DFT (r2SCAN) gives tetragonal Au1 Cr4 V5 (P4/mmm, No. 123) a mean imaginary dielectric constant ε₂ due to interband transitions at wavelengths of 800 to 2500 nm of 38.